First-principles data

r2SCAN meta-GGA gives Ba2Zn3Si (Fmmm) a bulk modulus of 38 GPa.